Simulation summary

Calculations on Ho2ZrRe2Si3 (space group Cmcm) with DFT (r2SCAN) yield a volume of the unit cell (32 atoms) of 593.3 Å³.
Calculations on LuZrSb (space group I4/mmm) with DFT (r2SCAN) yield a cell volume V (12 atoms) of 292.3 Å³.
Calculations on TaVCN (space group P-3m1) with rSCAN yield a unit cell volume of 81.14 Å³ and a number of atoms in the cell of 8.
With r2SCAN+rVV10, we obtain for Ca8Sb2Te5 (space group Cmcm) a unit-cell volume (60 atoms) of 1994 Å³.
With DFT (PBEsol), we obtain for Ba2AlTaO6 (space group Fm-3m) a volume of the unit cell of 500.3 Å³ and a number of formula units Z of 4.
With r2SCAN+rVV10, we obtain for Pd2BrCl3 (space group P-1) a unit-cell volume of 287.6 Å³ and a number of atoms in the cell of 12.
With DFT (r2SCAN), we obtain for Pt2Ag3Au3 (space group Fmmm) a unit cell volume of 536.0 Å³, a number of atoms in the cell of 32 and a volume per atom of 16.75 Å³.
With optB88-vdW, we obtain for Heusler Co2MnSi a cell volume of 178.2 Å³ and a number of atoms in the cell of 16.
With DFT (r2SCAN), we obtain for BaAu2Zn (space group Pnma) a volume of the conventional unit cell of 380.0 Å³ and a number of atoms in the cell of 16.
With hybrid DFT (HSE06), we obtain for Sr2SiS4 (space group P21/m) a unit-cell volume (14 atoms) of 345.7 Å³ and a volume per atom of 24.70 Å³.
With DFT (PBEsol), we obtain for Al3InP4 (space group P-43m) a cell volume of 172.5 Å³ and a number of formula units Z of 1.
Calculations on ScCuS2 (space group P3m1) with MACE-MPA-0 (machine-learned potential) yield a volume of the unit cell of 73.51 Å³, a number of formula units Z of 1 and a volume per atom of 18.38 Å³.
Calculations on NbCrAlC (space group P63mc) with DFT (r2SCAN) yield a unit cell volume (Z = 2) of 106.1 Å³.
With DFT (LDA), we obtain for VS2 (space group P-3m1) a unit cell volume (3 atoms) of 46.34 Å³.
Calculations on WTiO4 (space group P21) with DFT (PBEsol) yield a unit cell volume (Z = 2) of 117.8 Å³ and a volume per atom of 9.817 Å³.
Calculations on Ba4CuO4 (space group Cm) with DFT (r2SCAN) yield a unit cell volume of 774.7 Å³, a number of formula units Z of 4 and a volume per atom of 21.52 Å³.